Crystal, Space group, Method, m.p. calculated with a potential corrected by density functional theory [K], Latent heat of melting from a potential corrected by density functional theory [kJ/mol], Volume change on fusion from a machine-learning potential with DFT corrections [%]
trigonal V6MoTc2, "P-3m1, trigonal", "PET-OMat corrected by r²SCAN, by thermodynamic integration", 1922, 355.5, 4.8